Calculated properties

- hexagonal CFe2Ga (space group P63/mmc): DFT (PBEsol) (remark: not the ground state) net magnetic moment μ 0.4 μB/atom
- tetragonal Ni6PdPt2 (space group P42/mnm): r2SCAN meta-GGA net magnetic moment μ 0.7 μB/atom
- BaCaMg2Rh (space group P4/mmm): r2SCAN meta-GGA net magnetic moment μ 0.0 μB/atom
- orthorhombic CoIrLa4 (space group Cmmm): r2SCAN meta-GGA net magnetic moment μ 0.0 μB/atom
- tetragonal InMn2Zr3 (space group P4/mmm): r2SCAN meta-GGA net magnetic moment μ 0.0 μB/atom
- orthorhombic Pd2Pt3V3 (space group Immm): r2SCAN meta-GGA net magnetic moment μ 0.0 μB/atom
- hexagonal tantalum disulphide (TaS2) (space group P63/mmc): r2SCAN+rVV10 net magnetic moment μ 0.2 μB/atom
- monoclinic (NH4)2Cd(NH3)2(C2O4)Cl2 (space group P2/c): r2SCAN+rVV10 net magnetic moment μ 0.0 μB/atom
- tetragonal AgCuPd6 (space group P4/mmm): r2SCAN meta-GGA net magnetic moment μ 0.1 μB/atom
- monoclinic Ba3Sb4Zn2 (space group C2/m): r2SCAN+rVV10 net magnetic moment μ 0.0 μB/atom
- orthorhombic O9Pb3RuTiZr (space group Amm2), +2.4% biaxial strain in the (100) plane: r2SCAN meta-GGA net magnetic moment μ 0.1 μB/atom
- AlSeBr (space group P63mc): r2SCAN+rVV10 net magnetic moment μ 0.0 μB/atom